r2SCAN meta-GGA gives PtAg3 (space group P63/mmc) an electronic density of states near the Fermi level (within about 0.2 eV) of 0.269 states/eV per atom.
r2SCAN meta-GGA gives intermetallic Nb$_{4}$W$_{3}$Rh (space group Pmmm) a bare Drude plasma energy of 5.05 eV, a lowest of the three principal unscreened plasma energies of 4.90 eV, a ħω of the lowest plasmon of 14.48 eV, a LSPR quality factor −ε′/ε″ (λ = 633 nm) of 0.41, a solar absorptance at zero transmittance of 33 % and a fraction of daylight transmitted by a 10-nm-thick film of 17 %.